Calculated properties

rVV10 predicts that Au4Se4Br3Cl (space group #1) has a volume of the unit cell of 336.8 Å³, a number of formula units Z of 1 and a volume per atom of 28.07 Å³.
r²SCAN predicts that NaTi2BiO6 (space group #146) has a unit cell volume (hexagonal axes) of 352.6 Å³ and a number of formula units Z of 3.
BLYP gives YSeO (space group #64) a conventional cell volume of 461.4 Å³, a number of formula units Z of 8 and a volume per atom of 19.23 Å³.
LDA gives C15 HfNi2 (space group #227) a conventional cell volume of 309.1 Å³ and a number of atoms in the cell of 24.
r²SCAN gives Ca4Mn3RuSi4 (space group #115) a volume of the unit cell (Z = 1) of 242.3 Å³.
vdW-DF-cx predicts that natrotantite (Na2Ta4O11) has a conventional cell volume (hexagonal axes) of 1228 Å³ and a number of formula units Z of 6.
r²SCAN+rVV10 predicts that Cs3Sc8Zr4O8N8 (space group P321) has a unit cell volume (Z = 1) of 436.2 Å³.
PBEsol gives ZrTaC2 (space group #166) a conventional cell volume (hexagonal axes) of 140.9 Å³ and a number of atoms in the cell of 12.
r²SCAN+D3(BJ)-ATM predicts that Be2CdZnSe4 (space group P3m1) has a unit-cell volume (8 atoms) of 168.1 Å³.
HSE06 gives Cs2MgSnS4 (space group #121) a cell volume (16 atoms) of 488.4 Å³.
rSCAN gives rhombohedral antimony a unit cell volume (hexagonal axes) of 190.6 Å³, a number of atoms in the cell of 6 and a volume per atom of 31.76 Å³.
PBEsol predicts that ZrNbFe2As2 (space group #31) has a unit cell volume (Z = 2) of 169.8 Å³ and a volume per atom of 14.15 Å³.
r²SCAN gives CeNF (space group F-43m) a unit cell volume (Z = 4) of 169.9 Å³.
PBEsol predicts that LiAgB2C2 (space group #164) has a unit cell volume of 51.94 Å³, a number of formula units Z of 1 and a volume per atom of 8.657 Å³.
r²SCAN gives Sr3AuSi2 (space group #62) a unit cell volume of 711.4 Å³ and a number of formula units Z of 4.
r²SCAN gives MoAlSi (space group P3212) a unit cell volume (9 atoms) of 127.5 Å³.